r2SCAN+rVV10 gives praseodymium bromide (PrBr₃) (P6₃/m) (for T = 600 K) a phonon frequency at which cumulative κ_lat reaches 50% of the total of 43 cm⁻¹ and a phonon frequency at which cumulative κ_lat reaches 90% of the total of 122 cm⁻¹.
r2SCAN+U gives gallium chromium molybdenum oxide (GaCrMoO₆) (P4₂nm) (for T = 300 K) a phonon frequency at which cumulative κ_lat reaches 50% of the total of 84 cm⁻¹ and a phonon frequency at which cumulative κ_lat reaches 90% of the total of 225 cm⁻¹.